{"compound": "ZnLa₂N₂", "space_group": "#139", "method": "WC", "DOS near EF (about ±0.4 eV) [states/eV per atom]": 0.344}
{"compound": "La₂Cu₂S₅", "space_group": "#84", "method": "DFT (r2SCAN)", "DOS near EF (about ±0.4 eV) [states/eV per atom]": 0.330}
{"compound": "ScBi₃Ru₂O₉", "space_group": "#12", "system": "at 20 GPa", "method": "DFT (PBEsol)", "DOS near EF (about ±0.4 eV) [states/eV per atom]": 0.463, "largest local magnetic moment (spin contribution) [Bohr magnetons]": 0.000}
{"compound": "ZrTaMo₃", "space_group": "#42", "method": "DFT (r2SCAN)", "DOS near EF (about ±0.4 eV) [states/eV per atom]": 0.788}
{"compound": "Zr₂AuZn", "space_group": "#139", "system": "Zn-site Mg, on 1 of 8 sublattice sites", "method": "r2SCAN+rVV10", "DOS near EF (about ±0.4 eV) [states/eV per atom]": 0.915}
{"compound": "Cu₂ZnGeSTe₃", "space_group": "#38", "system": "at 3 GPa", "method": "WC", "DOS near EF (about ±0.4 eV) [states/eV per atom]": 0.329}
{"compound": "Mn₈GaGe₃", "space_group": "#38", "method": "DFT (PBEsol)", "DOS near EF (about ±0.4 eV) [states/eV per atom]": 0.999, "spin polarisation near the Fermi level [%]": 16.80, "largest local magnetic moment (spin contribution) [Bohr magnetons]": 2.290}
{"compound": "Fe₁₀Ga₅Sn", "space_group": "#71", "method": "DFT (LDA)", "DOS near EF (about ±0.4 eV) [states/eV per atom]": 1.042, "spin polarisation near the Fermi level [%]": -58.10, "largest local magnetic moment (spin contribution) [Bohr magnetons]": 1.962}
{"compound": "TiSi₃TaC₅", "space_group": "#156", "system": "neutral C vacancy (site 1 of 5), 40 atoms per supercell", "method": "DFT (r2SCAN)", "DOS near EF (about ±0.4 eV) [states/eV per atom]": 0.185}
{"compound": "MgInGa₄O₈", "space_group": "#216", "method": "DFT (r2SCAN)", "DOS near EF (about ±0.4 eV) [states/eV per atom]": 0.093}
{"compound": "L12 MnNi₃", "system": "Mn-site Mg, with 11.1% magnesium", "method": "DFT (PBEsol)", "DOS near EF (about ±0.4 eV) [states/eV per atom]": 1.150, "spin polarisation near the Fermi level [%]": 14.89, "total magnetization of the cell [Bohr magnetons]": 36.65, "largest local magnetic moment (spin contribution) [Bohr magnetons]": 3.009}
{"compound": "ZrPtZnIn", "space_group": "#44", "method": "HSEsol", "DOS near EF (about ±0.4 eV) [states/eV per atom]": 0.294}
{"compound": "Y3IrNi2Al3", "space_group": "P31m", "system": "neutral Al interstitial, 27-atom cell", "method": "HSEsol", "DOS near EF (about ±0.4 eV) [states/eV per atom]": 0.469}
{"compound": "LaYMgAl", "space_group": "#99", "method": "WC", "DOS near EF (about ±0.4 eV) [states/eV per atom]": 0.816}
{"compound": "VMo", "space_group": "#221", "system": "SL with (m, n) = (1, 1)", "method": "DFT (r2SCAN)", "DOS near EF (about ±0.4 eV) [states/eV per atom]": 0.836, "intraband plasma frequency ωp (isotropic average) [eV]": 7.905, "direction-averaged ρλ [10⁻¹⁶ Ω m²]": 6.164}
{"compound": "YSc₃Pd₈Cu₄", "space_group": "#71", "system": "ε_[001] = -0.75%, uniaxial", "method": "DFT (r2SCAN)", "DOS near EF (about ±0.4 eV) [states/eV per atom]": 0.307, "E_strained − E_unstrained [meV per atom]": 0.450, "uniaxial stress (+ tensile, − compressive) [GPa]": -1.059}